First-principles data

## AsGa
r²SCANh results
net spin moment: 0.00 μ_B/atom